[DFT (r2SCAN)] ThTi2N4 (P2_1/m, monoclinic): volume of the unit cell (14 atoms) = 188.4 Å³, volume per atom = 13.46 Å³